Simulation summary

HgZnS2 [Cm] was studied in DFT-r2SCAN (remark: signs depend on the cell's orientation), where its ionic contribution to the electro-optic coefficient r42 equals 6.34 pm/V, its ionic contribution to the electro-optic coefficient r11 equals -4.55 pm/V, its ionic contribution to the electro-optic coefficient r23 equals 2.02 pm/V, its ionic contribution to the electro-optic coefficient r62 equals 2.85 pm/V, its ionic contribution to the electro-optic coefficient r31 equals 2.30 pm/V and its ionic contribution to the electro-optic coefficient r21 equals 1.84 pm/V.
monoclinic YAu3Si2 [C2/m, No. 12] was studied in DFT-r2SCAN, where its unscreened Drude plasma energy equals 3.80 eV, its minimum principal-axis bare plasma energy ħω_p,min equals 3.00 eV, its lowest plasmon energy equals 14.13 eV, its quasi-static Q_LSPR (−ε1/ε2) at 633 nm equals 0.09, its fraction of incident sunlight absorbed by an opaque specimen equals 42 % and its visible light transmittance of a 10 nm film equals 26 %.
trigonal ordered In0.5Al0.5N [P3m1, No. 156] (under an applied pressure of 7.5 GPa) was studied in DFT-PBEsol, where its mean atomic volume equals 12.3 Å³ per atom.
Sr8Ga2O [C2/m] was studied in r²SCAN+rVV10, where its orbital-resolved DOS at EF for Sr 4d (eV⁻¹ per Sr atom) equals 0.45, its orbital-resolved DOS at EF for Ga 4s (eV⁻¹ per Ga atom) equals 0.015, its orbital-resolved DOS at EF for Ga 4p (eV⁻¹ per Ga atom) equals 0.42 and its orbital-resolved DOS at EF for O 2p (eV⁻¹ per O atom) equals 0.036.
orthorhombic C3H5KN2O5 [Pnnm, No. 58] was studied in r²SCAN+rVV10 shifted to the HSE06 gap, where its refractive index at 589 nm for light polarized along a equals 1.62, its refractive index along the b axis at 589 nm equals 1.77 and its refractive index for 589 nm light polarised parallel to the c-axis equals 1.44.
Within r²SCAN with HSE06 band edges, Sb on Sn's site in HfSnSi2O7 [C2] (in the growth that favours it most) (remark: further charges may be stable) is found to have a defect formation energy with EF halfway between the VBM and CBM of 1.01 eV.
triclinic MnVSn2Se8 [P-1, No. 2] was studied in DFT-HSE06 (remark: not the ground state; doubtful: it includes the strain energy of another functional's geometry), where its mixing energy relative to MnSnSe4 and VSnSe4 in the C2/m structure equals 1.984 meV atom⁻¹.
tetragonal La2Cu4Ga3Ge [P-4m2, No. 115] was studied in DFT-r2SCAN, where its product of resistivity and electron mean free path along the least favourable axis equals 26.3 ×10⁻¹⁶ Ω m².
Within DFT-r2SCAN, ScW2 [Fd-3m] is found to have a ⟨V_Bader⟩(Sc) of 11.1 Å^3 and a ⟨V_Bader⟩(W) of 22.0 Å^3.
rhombohedral RbLi2BiI6 [R-3, No. 148] was studied in r²SCAN+rVV10 shifted to the HSE06 gap, where its n(0) equals 2.09, its ε_inf equals 4.39, its refractive index at 589 nm equals 2.23, its long-wavelength birefringence equals 0.071, its optical birefringence at 589 nm equals 0.100 and its Abbe number equals 10.
orthorhombic Pr3RuO7 [Amm2, No. 38] was studied in DFT-HSE06 (remark: 4f levels left out), where its computed bandgap equals 2.51 eV.
Within DFT-r2SCAN, Sr at infinite dilution in hexagonal Cu3Sn [P63/mmc, No. 194] (remark: it replaces Sn) is found to have a ΔH_sol at saturation of 2.58 eV and a volume change of 16.3 Å³ per solute atom.